Calculated properties

Compound & Space group & Functional & Result \\
\hline
YInO$_{3}$ & No. 161 & DFT-r2SCAN & volume of the conventional unit cell (hexagonal axes) 407.9 Å³; number of atoms in the cell 30; volume per atom 13.60 Å³ \\
C$_{20}$H$_{16}$FeN$_{6}$O$_{10}$ & No. 2 & r2SCAN+rVV10 & conventional cell volume 491.3 Å³; number of formula units Z 1; volume per atom 9.270 Å³ \\
IrB & No. 194 & DFT-PBEsol & cell volume V 41.39 Å³; number of formula units Z 2 \\
NbV2O6 & C2/m & r2SCAN+U & volume of the conventional unit cell (72 atoms) 892.8 Å³; volume per atom 12.40 Å³ \\
wurtzite CdSe & P63mc & DFT (LDA) & volume of the conventional unit cell (Z = 2) 109.4 Å³ \\
CaSnN2 & R-3m & DFT-r2SCAN & unit cell volume (hexagonal axes, Z = 3) 157.7 Å³ \\
SrPbO$_{3}$ & No. 63 & DFT-PBE & cell volume (20 atoms) 299.8 Å³ \\
half-Heusler YNiBi & - & PW91 & unit cell volume 272.9 Å³; number of formula units Z 4 \\